Calculations on Ba2Ru2Ga5 [P4/mmm] with r²SCAN yield a density of states at the Fermi level of 0.25 per eV per atom.

Calculations on Fe4Pt5Ag [P4/mmm] with r²SCAN yield a density of states at the Fermi level of 0.63 per eV per atom.